r2SCAN predicts that rhombohedral Ti3Cu4O8 in R-3m has a cell volume (hexagonal axes) of 528.3 Å³ and a number of formula units Z of 3.

r2SCAN gives tetragonal Pd7Ge2Bi in I4/mmm a cell volume (20 atoms) of 334.6 Å³.

EAM (force field) predicts that TaMo7 in C2/m has a cell volume of 253.6 Å³, a number of formula units Z of 2 and a volume per atom of 15.85 Å³.

PBEsol predicts that cubic RhZr in Pm-3m has a cell volume (2 atoms) of 34.47 Å³ and a volume per atom of 17.24 Å³.

PET-OMat-S (machine-learned potential) gives rhombohedral Pb2SSe in R-3m a cell volume (hexagonal axes, 12 atoms) of 342.2 Å³ and a volume per atom of 28.52 Å³.

r2SCAN predicts that orthorhombic Li2SbBS4 in Pmn2_1 has a cell volume (Z = 2) of 303.8 Å³ and a volume per atom of 18.99 Å³.

PBEsol gives trigonal AgNaB2C2 in P-3m1 a cell volume of 57.59 Å³ and a number of formula units Z of 1.

r2SCAN gives orthorhombic CdZn2O3 in Immm a cell volume (12 atoms) of 150.1 Å³.